First-principles data

compound & symmetry & theory & result \\
\hline
tetragonal double perovskite CdO₆Sr₂W & - & PBEsol & cell volume V (Z = 2) 269.2 Å³; volume per atom 13.46 Å³ \\
CoAuSn4 & P4/mmm & PET-OMat-S (machine-learned potential) & cell volume V 137.3 Å³; number of atoms in the cell 6 \\
PdAgSn$_6$ & #148 & r2SCAN & cell volume V (hexagonal axes, 24 atoms) 600.9 Å³ \\
V6SiAs & Pm-3 & r2SCAN & cell volume V (Z = 1) 103.4 Å³ \\
L12 PtPd3 & Pm-3m & WC & cell volume V 59.07 Å³; number of atoms in the cell 4 \\
Mg$_4$Ni$_2$PdCu & #12 & PBEsol & cell volume V 232.0 Å³; number of atoms in the cell 16; volume per atom 14.50 Å³ \\
Ca$_2$YMoO$_5$N & #36 & r2SCAN & cell volume V 576.4 Å³; number of formula units Z 4 \\
LaMnF$_6$ & #62 & r²SCAN+U & cell volume V 424.3 Å³; number of formula units Z 4 \\
Hf$_2$Cu$_2$SnSiAsP & #24 & PBEsol & cell volume V 514.8 Å³; number of formula units Z 4; volume per atom 16.09 Å³ \\
SrW2O7 & P-1 & r2SCAN & cell volume V 1128 Å³; number of atoms in the cell 80; volume per atom 14.10 Å³ \\
HfPdNiAl & #164 & r2SCAN & cell volume V (8 atoms) 124.4 Å³; volume per atom 15.54 Å³ \\
PtNi$_2$ & #63 & HSE06 & cell volume V 154.4 Å³; number of formula units Z 4; volume per atom 12.87 Å³ \\